When the (114) surface plane of tetragonal MoB is calculated with r2SCAN meta-GGA, the surface energy per unit area is 3.06 J m⁻².
When the (10-10) surface plane of W₁₈C₁₉ (space group P-6, No. 174) is calculated with r2SCAN meta-GGA, the surface energy per unit area is 2.89 J m⁻².
We ran r2SCAN+rVV10 on the (1110) surface of MgHg2Cd2Se5 (space group I-4m2) (ending in MgHg2Cd2Se5 over MgHg2Cd2Se5) and found that its surface energy per unit area is 0.43 J m⁻².
We ran r2SCAN meta-GGA on the (010) surface plane of Y₂Ge₃ (space group Immm, No. 71) (Ge-terminated, with Y₂Ge beneath) and found that its surface energy per unit area is 0.86 J m⁻².
We ran r2SCAN meta-GGA on the (20-1) surface plane of Lu₄Zr₃O₁₂ (space group P-1, No. 2) and found that its surface energy per unit area is 1.25 J m⁻².
When the (10-10) surface plane of Li₆Pd₅As (space group P-62m, No. 189) is calculated with r2SCAN meta-GGA, the surface energy per unit area is 0.81 J m⁻².
When the (31-1) surface plane of Rb₂LiVCl₆ (space group C2/m, No. 12) (terminated by 2 Cl, with Rb₂LiVCl₂ beneath) is calculated with r2SCAN+U, the surface energy per unit area is 0.19 J m⁻².
We ran r2SCAN meta-GGA on the (010) surface plane of Ba₈SrMg₂ (space group C2/m, No. 12) (Ba₈SrMg₂-terminated, with Ba₈SrMg₂ beneath) and found that its surface energy per unit area is 0.31 J m⁻².
When the (11-20) surface plane of NaZrS₂ (space group R-3m, No. 166) (t_film = 5.4 Å) is calculated with HSE06 hybrid DFT (remark: doubtful: it includes the strain energy of another functional's geometry), the surface energy per unit area is 0.69 J m⁻².
When the (100) surface of Li8Nb2O9 (space group P-1) is calculated with r2SCAN meta-GGA, the surface energy per unit area is 0.95 J m⁻².
We ran r2SCAN+rVV10 on the (001) surface plane of ZrSBr (space group Pmmn, No. 59) and found that its surface energy per unit area is 0.14 J m⁻².
When the (111) surface plane of Sc₂Rh₆B (space group Fm-3m, No. 225) (t_film = 4.6 Å) is calculated with HSEsol (remark: doubtful: it includes the strain energy of another functional's geometry), the surface energy per unit area is 2.44 J m⁻².